{"compound": "GaCrMoTe4 (gallium chromium molybdenum telluride)", "space_group": "#156", "method": "PET-OMat, harmonic, at constant volume, on a structure that the potential relaxed and DFT didn't", "harmonic phonon heat capacity at 298 K calculated with a machine-learned potential [J/(mol K)]": 167.3}